Q: What does r2SCAN give for NaCaSiO3(OH) in No. 4?
A: The total (electronic + ionic) dielectric constant is 8.7.